Computed values

* RbAg₂Cl₃ (rubidium silver chloride), (010)-oriented film, about 8 Å thick, orientation given in the ordered crystal's axes, with gold in place of the outermost silver: SCAN+rVV10 ionization potential (IP) 5.26 eV
* intermetallic W₄Mn₃ (#191): DFT-r2SCAN formation energy 0.14 eV/atom
* Al₂S₃ (dialuminum trisulfide) (#141), (001)-oriented surface: r2SCAN+rVV10 surface energy σ 0.43 J/m2
* ErAgW₂O₈ (erbium silver tungsten oxide) (#12): DFT-r2SCAN (remark: without LO-TO splitting) maximum zone-center phonon frequency (no LO-TO splitting) 940 cm^-1